{"formula": "RhAsS4", "sg": "C2/m", "xc": "r2SCAN+rVV10", "energy above the convex hull [meV/atom]": 28, "cohesive energy [eV atom⁻¹]": 3.90, "D_calc [g/cm^3]": 4.40}
{"formula": "LuNH3Cl3", "sg": "P-1", "xc": "r2SCAN+rVV10", "energy above the convex hull [meV/atom]": 0.0, "cohesive energy [eV atom⁻¹]": 4.11, "D_calc [g/cm^3]": 3.52}
{"formula": "Cs3SiTe3", "sg": "C2/m", "xc": "r2SCAN+rVV10", "energy above the convex hull [meV/atom]": 0.0, "cohesive energy [eV atom⁻¹]": 3.12, "D_calc [g/cm^3]": 4.28, "ΔHf (incl. SOC) [eV atom⁻¹]": -1.017}
{"formula": "CoK2O3", "sg": "Cmcm", "xc": "r2SCAN+U", "energy above the convex hull [meV/atom]": 33, "D_calc [g/cm^3]": 3.43}
{"formula": "NaVO2(IO3)2·H2O", "sg": "P21", "xc": "r2SCAN+rVV10", "energy above the convex hull [meV/atom]": 0.0, "cohesive energy [eV atom⁻¹]": 3.83, "D_calc [g/cm^3]": 4.11, "ΔHf (incl. SOC) [eV atom⁻¹]": -1.202}
{"formula": "C4H7O3N", "sg": "Pc", "xc": "r2SCAN+rVV10", "energy above the convex hull [meV/atom]": 105, "cohesive energy [eV atom⁻¹]": 4.63, "D_calc [g/cm^3]": 1.45}
{"formula": "LaO2", "sg": "P-1", "xc": "DFT-r2SCAN", "energy above the convex hull [meV/atom]": 70, "cohesive energy [eV atom⁻¹]": 6.28, "D_calc [g/cm^3]": 5.77}
{"formula": "Rb2KTbF6", "sg": "P21/c", "xc": "DFT-r2SCAN", "remark": "4f levels left out", "energy above the convex hull [meV/atom]": 15, "D_calc [g/cm^3]": 4.03}
{"formula": "Hf3Sr4O10", "sg": "Cmce", "xc": "DFT-r2SCAN", "energy above the convex hull [meV/atom]": 10, "cohesive energy [eV atom⁻¹]": 6.78, "D_calc [g/cm^3]": 7.15, "ΔHf (incl. SOC) [eV atom⁻¹]": -3.561}
{"formula": "OsKRbF6", "sg": "P312", "xc": "DFT-r2SCAN", "energy above the convex hull [meV/atom]": 55, "cohesive energy [eV atom⁻¹]": 4.13, "D_calc [g/cm^3]": 3.89, "ΔHf (incl. SOC) [eV atom⁻¹]": -2.481}
{"formula": "HfRaSi3O9", "sg": "P-6c2", "xc": "DFT-r2SCAN", "energy above the convex hull [meV/atom]": 0.0, "cohesive energy [eV atom⁻¹]": 6.69, "D_calc [g/cm^3]": 5.17, "ΔHf (incl. SOC) [eV atom⁻¹]": -3.298}
{"formula": "stillwellite-type PrGeBO5", "sg": "P31", "xc": "DFT-r2SCAN", "remark": "4f levels left out", "energy above the convex hull [meV/atom]": 0.0, "D_calc [g/cm^3]": 5.28}